Simulation summary

LaIrSi (P213)
functional: r2SCAN meta-GGA
field gradient's asymmetry (La): 0.00
field gradient Vzz (Si): 4.68 ×10²¹ V/m²
field gradient's asymmetry (Si): 0.00